Computed values

- trigonal hafnium tin sulfide HfSnS4 (P3m1), +1.5% [1-100] uniaxial strain: rVV10 lowest ω_opt(Γ) (< 0 if imaginary) 21.42 cm-1
- monoclinic magnesium lead iodide MgPb2I6 (C2/m), -1.5% [010] uniaxial strain: PET-MAD-S 1.6+D3(BJ) (machine-learned potential) lowest ω_opt(Γ) (< 0 if imaginary) 17.72 cm-1
- monoclinic barium sulfide Ba6S5 (C2/m): PET-MAD-S 1.6+D3(BJ) (machine-learned potential) lowest ω_opt(Γ) (< 0 if imaginary) 65.81 cm-1
- tetragonal ScAsO4 (I41/a): HSE lowest ω_opt(Γ) (< 0 if imaginary) 184.4 cm-1
- monoclinic Ag2P2O7 (C2/m): MACE-MPA-0 (machine-learned potential) lowest ω_opt(Γ) (< 0 if imaginary) 19.03 cm-1
- trigonal lithium titanium nitride Li2TiN2 (P-3m1), -1.2% [1-100] uniaxial strain: LDA+U lowest ω_opt(Γ) (< 0 if imaginary) 215.0 cm-1, average high-frequency dielectric constant 8.569, zero-frequency electronic refractive index (directional average) 2.927
- HfTaCSb (P63mc): GGA-PBEsol lowest ω_opt(Γ) (< 0 if imaginary) 67.36 cm-1, ρab (phonon-limited, 300 K) 20.97 micro-ohm cm, c-axis resistivity due to electron-phonon scattering at 300 K 25.91 micro-ohm cm, electron-phonon mass enhancement parameter λ 0.289, mean free path of electrons at 300 K 11.10 nm
- CoMn3Ni4 (P4/mmm): MACE-MPA-0 (machine-learned potential) (remark: not the ground state) lowest ω_opt(Γ) (< 0 if imaginary) 82.91 cm-1
- hexagonal intermetallic ZrPtAl (P63/mmc): SevenNet-0 (machine-learned potential) lowest ω_opt(Γ) (< 0 if imaginary) -72.87 cm-1
- hexagonal intermetallic LuIr2Al3 (P6/mmm): GGA-PBEsol lowest ω_opt(Γ) (< 0 if imaginary) 94.51 cm-1, ρab (phonon-limited, 300 K) 33.50 micro-ohm cm, c-axis resistivity due to electron-phonon scattering at 300 K 10.16 micro-ohm cm, electron-phonon mass enhancement parameter λ 0.532, mean free path of electrons at 300 K 7.463 nm
- trigonal intermetallic K2ZnSnBi2 (P3m1): GGA-PBEsol lowest ω_opt(Γ) (< 0 if imaginary) 13.24 cm-1
- Pd5Si (R32): HSE lowest ω_opt(Γ) (< 0 if imaginary) -61.39 cm-1